DFT results

Q: What does PET-MAD-S 1.6 (machine-learned potential) give for Rh7V (space group Fm-3m, no. 225)?
A: The atomic volume is 14 Å^3/atom.

Q: What does hybrid DFT (HSE06) give for ordered Hg0.2Zn0.8Te (space group R3m, no. 160) (uniaxial strain ε = +1.5% along [1-100])?
A: The lowest Γ-point phonon frequency excluding acoustic modes (imaginary reported as negative) is 23.13 cm-1.

Task: estimate the DFT (r2SCAN) result for the As_Si defect in amorphous Hf0.1667Si0.1667O0.6667 (average over sites, Fermi level at the valence band maximum, elemental references black arsenic and silicon) (remark: the same calculation in HSE06 failed its lab check; a learned potential made the glass).
Answer: ΔEf (charge state +1) 3.56 eV, ΔEf (charge state 0) 6.26 eV and ΔEf (charge state -1) 7.41 eV

Task: estimate the hybrid DFT (HSE06) result for ScInNb2S8 (space group P2).
Answer: mean interatomic distance between scandium and its 6 nearest neighbouring atoms 2.586 Å and mean interatomic distance between indium and its 6 nearest neighbouring atoms 2.631 Å

Q: What does r2SCAN+rVV10 give for ordered ZnTe0.8Se0.2 (space group I-4, no. 82)?
A: The bulk modulus B0 is 55 GPa.

Task: estimate the DFT (r2SCAN) result for stannic sulfite (Sn(SO3)2) (space group P2_1/c, no. 14).
Answer: mh at 12° to [100] 2.1 mₑ, hole effective mass along the b axis 2.5 mₑ and hole eff. mass (12° from ab-plane normal) 3.5 mₑ

Q: What does hybrid DFT (HSE06) give for IrCaKH6 (space group F-43m, no. 216) (remark: without LO-TO splitting)?
A: The highest phonon wavenumber at q = 0 (without LO–TO splitting) is 2059 cm-1.

Task: estimate the HSE06 with spin–orbit coupling result for CdIn4P4Se (space group R3m).
Answer: Seebeck coefficient Sa of the undoped material at 900 K -488 uV/K and c-axis Seebeck coefficient αc (undoped, T = 900 K) -661 uV/K